Calculated properties

| Formula | Space group | Theory | Remark | Result |
|---|---|---|---|---|
| MnFe₄IrSi₂ | No. 115 | r²SCAN | - | bulk modulus K 195 GPa |
| MgBeGe2As4 | I-4 | r²SCAN | without LO-TO splitting | highest-frequency Γ mode without LO–TO splitting 476 cm^-1 |